[r2SCAN meta-GGA] Th2CmO6 [P-3m1]: mean Bader charge (Th) = 2.77 e, mean Bader charge (Cm) = 2.34 e, mean Bader charge (O) = -1.31 e
[r2SCAN meta-GGA] cubic InNiY4 [F-43m]: mean Bader charge (Y) = 1.12 e, mean Bader charge (Ni) = -2.54 e, mean Bader charge (In) = -1.71 e
[r2SCAN meta-GGA] orthorhombic Ga2ZnPtCa [Imm2]: mean Bader charge (Ca) = 1.44 e, mean Bader charge (Pt) = -1.44 e, mean Bader charge (Zn) = 0.15 e, mean Bader charge (Ga) = -0.07 e
[r2SCAN+rVV10] trigonal AlIn2KCl6 [P-3m1]: mean Bader charge (K) = 0.87 e, mean Bader charge (In) = 0.80 e, mean Bader charge (Al) = 2.47 e, mean Bader charge (Cl) = -0.82 e
[r2SCAN meta-GGA] orthorhombic GaRh3Y4 [Pmm2]: mean Bader charge (Y) = 1.59 e, mean Bader charge (Rh) = -1.75 e, mean Bader charge (Ga) = -1.09 e
[r2SCAN meta-GGA] NiAuZn2 [I4/mmm]: mean Bader charge (Ni) = -0.03 e, mean Bader charge (Au) = -0.82 e, mean Bader charge (Zn) = 0.42 e
[r2SCAN meta-GGA] orthorhombic Ga3ZnSc2 [Fmmm]: mean Bader charge (Sc) = 1.44 e, mean Bader charge (Zn) = -0.54 e, mean Bader charge (Ga) = -0.78 e
[r2SCAN meta-GGA] cubic Rh4Sr3As4 [I-43m]: mean Bader charge (Sr) = 1.38 e, mean Bader charge (Rh) = -0.49 e, mean Bader charge (As) = -0.54 e
[r2SCAN meta-GGA] orthorhombic CoSrGe3 [Cmmm]: mean Bader charge (Sr) = 1.34 e, mean Bader charge (Co) = -0.32 e, mean Bader charge (Ge) = -0.34 e
[r2SCAN meta-GGA] orthorhombic NiY2Ge4 [Amm2]: mean Bader charge (Y) = 1.68 e, mean Bader charge (Ni) = -0.56 e, mean Bader charge (Ge) = -0.70 e
[r2SCAN meta-GGA] triclinic K4GeO4 [P-1]: mean Bader charge (K) = 0.83 e, mean Bader charge (Ge) = 2.33 e, mean Bader charge (O) = -1.41 e
[r2SCAN meta-GGA] hexagonal SnNb3B2 [P6_3/mmc]: mean Bader charge (Nb) = 1.23 e, mean Bader charge (Sn) = -0.61 e, mean Bader charge (B) = -1.53 e